{"formula": "fluorite-type CoSi₂", "sg": "Fm3̄m", "xc": "DFT (r2SCAN)", "cell volume (Z = 4) [Å³]": 149.9}